First-principles data

According to DFT-r2SCAN, W3Cr3C2N4 in P3m1 has a unit-cell volume of 115.7 Å³ and a number of formula units Z of 1.

According to r2SCAN+D3(BJ)-ATM, CsScBiH in P3m1 has a cell volume (4 atoms) of 137.0 Å³.

According to DFT-r2SCAN, Zr4PtSi4 in #12 has a volume of the conventional unit cell of 310.7 Å³, a number of formula units Z of 2 and a volume per atom of 17.26 Å³.

According to PET-OMat-S (machine-learned potential), Hf3ScTi4Si8 in #6 has a unit cell volume of 258.8 Å³, a number of atoms in the cell of 16 and a volume per atom of 16.17 Å³.

At the DFT-r2SCAN level, Li6BaCu3 in #191 shows a cell volume V (10 atoms) of 217.4 Å³ and a volume per atom of 21.74 Å³.

At the DFT-r2SCAN level, NiPd2 in R-3m shows a cell volume (hexagonal axes, 9 atoms) of 124.6 Å³.

At the PET-OMat-S (machine-learned potential) level, Fe5BGe2 in #140 shows a volume of the unit cell (Z = 4) of 361.3 Å³.

At the DFT-r2SCAN level, Sc4IrZn2Al in #166 shows a unit cell volume (hexagonal axes) of 434.6 Å³ and a number of atoms in the cell of 24.

According to DFT-r2SCAN, Pt8Ga2Sb in C2/m has a conventional cell volume (Z = 2) of 351.3 Å³ and a volume per atom of 15.97 Å³.

According to r2SCAN+D3(BJ), CuZnScO3 in #156 has a cell volume of 63.63 Å³, a number of formula units Z of 1 and a volume per atom of 10.60 Å³.

According to DFT-r2SCAN, Ti3Al5 in #123 has a conventional cell volume (Z = 1) of 128.9 Å³.

According to DFT-r2SCAN, YFeGa4 in #51 has a volume of the conventional unit cell of 203.9 Å³, a number of atoms in the cell of 12 and a volume per atom of 16.99 Å³.